formula & symmetry & case & method & result \\
\hline
tetragonal BaLaZn$_{2}$ & P4/mmm & - & DFT (r2SCAN) & electron occupation of the 3d subshell per zinc atom 10; centroid of the occupied Zn 3d PDOS (E$_{F}$ = 0) -7.19 eV \\
cubic RuGaGe & F$\bar{4}$3m & - & DFT (r2SCAN) & mean atomic volume 16.7 Å^3/atom \\
B2 YAu & Pm-3m & - & r2SCAN+rVV10 & ω$_{p}$,a 5.64 eV; ω$_{p}$ (E ∥ b) 5.64 eV; c-axis plasma energy ħω_p 5.64 eV; maximum directional plasma frequency ω$_{p}$,max 5.64 eV \\
rhombohedral PtAl & R$\bar{3}$m & fixed PtCu cell & DFT (PBEsol) & stiffness matrix element C13 177.2 GPa; stiffness matrix element C33 418.0 GPa; stiffness matrix element C44 70.19 GPa; polycrystalline Poisson's ratio ν (Hill average) 0.341; speed of sound (longitudinal, polycrystalline) 5.595 km/s; transverse acoustic velocity v$_{T}$ in polycrystalline form 2.751 km/s \\